Calculated properties

According to r2SCAN, Ca2Ga3Ir4Sn [P-4m2] has a CIELAB lightness of 82, an a* of -2, a CIELAB b* of 4 and a colour coordinate C* (CIELAB) of 4.

At the r2SCAN level, Ag3Sr2 [Cmcm] shows a CIELAB lightness of 84, an a* of -1, a CIELAB b* of 0.00 and a colour coordinate C* (CIELAB) of 1.

At the r2SCAN level, NbNiV [Amm2] shows a CIELAB lightness of 82, an a* of 1, a CIELAB b* of 0.00 and a colour coordinate C* (CIELAB) of 1.

At the r2SCAN+rVV10 level, La8PS3Te4 [R-3m] shows a CIELAB lightness of 47, an a* of 4, a CIELAB b* of -11 and a colour coordinate C* (CIELAB) of 11.

At the r2SCAN level, NiRhSc2 [P4/mmm] shows a CIELAB lightness of 68, an a* of 11, a CIELAB b* of 9 and a colour coordinate C* (CIELAB) of 15.

At the r2SCAN level, La2Pd3PtSb4 [P-4m2] shows a CIELAB lightness of 76, an a* of -2, a CIELAB b* of 4 and a colour coordinate C* (CIELAB) of 4.

At the r2SCAN level, Nb3Ru2Ta2 [C2/m] shows a CIELAB lightness of 82, an a* of 1, a CIELAB b* of 1 and a colour coordinate C* (CIELAB) of 2.

According to r2SCAN, N4Ti6Zn [Cmcm] has a CIELAB lightness of 79, an a* of 1, a CIELAB b* of 4 and a colour coordinate C* (CIELAB) of 4.

According to r2SCAN, AlRbSi [P4/nmm] has a CIELAB lightness of 69, an a* of 2, a CIELAB b* of -9 and a colour coordinate C* (CIELAB) of 9.

At the r2SCAN level, AlC2Zr4 [Cmcm] shows a CIELAB lightness of 72, an a* of -2, a CIELAB b* of 0.00 and a colour coordinate C* (CIELAB) of 2.

At the r2SCAN level, FeNiRh2 [I4/mmm] shows a CIELAB lightness of 89, an a* of -1, a CIELAB b* of 2 and a colour coordinate C* (CIELAB) of 2.

At the r2SCAN level, In5Ir2Mg4 [P2/m] shows a CIELAB lightness of 87, an a* of 0.00, a CIELAB b* of 4 and a colour coordinate C* (CIELAB) of 4.

According to r2SCAN, AgInY2 [P4/mmm] has a CIELAB lightness of 77, an a* of 2, a CIELAB b* of 4 and a colour coordinate C* (CIELAB) of 5.

At the r2SCAN level, La2Ru3 [Cmce] shows a CIELAB lightness of 82, an a* of -1, a CIELAB b* of -1 and a colour coordinate C* (CIELAB) of 1.

According to r2SCAN+rVV10, La4NSe2S [P2/m] has a CIELAB lightness of 43, an a* of 30, a CIELAB b* of -8 and a colour coordinate C* (CIELAB) of 31.

At the r2SCAN level, Ba3Ga2In2 [C2/m] shows a CIELAB lightness of 73, an a* of 2, a CIELAB b* of -2 and a colour coordinate C* (CIELAB) of 3.

At the r2SCAN level, SrLaMg10 [Pmmm] shows a CIELAB lightness of 86, an a* of 1, a CIELAB b* of -2 and a colour coordinate C* (CIELAB) of 3.

At the r2SCAN level, Cu4Ge4HfY2 [Immm] shows a CIELAB lightness of 75, an a* of -1, a CIELAB b* of -1 and a colour coordinate C* (CIELAB) of 1.

At the r2SCAN level, Rh5Ru [P4/mmm] shows a CIELAB lightness of 92, an a* of 0.00, a CIELAB b* of 3 and a colour coordinate C* (CIELAB) of 3.

According to r2SCAN, FeIrNi4 [Cmmm] has a CIELAB lightness of 85, an a* of 0.00, a CIELAB b* of 2 and a colour coordinate C* (CIELAB) of 2.

At the r2SCAN level, Au3Ge4La2Sc [P-4m2] shows a CIELAB lightness of 77, an a* of 0.00, a CIELAB b* of -2 and a colour coordinate C* (CIELAB) of 2.

At the r2SCAN level, B10CoLa2 [Pbam] shows a CIELAB lightness of 68, an a* of -1, a CIELAB b* of 1 and a colour coordinate C* (CIELAB) of 1.

At the r2SCAN level, CInSc2 MAX phase shows a CIELAB lightness of 75, an a* of 0.00, a CIELAB b* of 9 and a colour coordinate C* (CIELAB) of 9.

According to r2SCAN, AsCoIn [Pmn2_1] has a CIELAB lightness of 78, an a* of 1, a CIELAB b* of 0.00 and a colour coordinate C* (CIELAB) of 1.